Computed values

* tetragonal LaMo2Sn2C (space group P4/mmm): vdW-DF3-opt2 ΔHf -0.21 eV per atom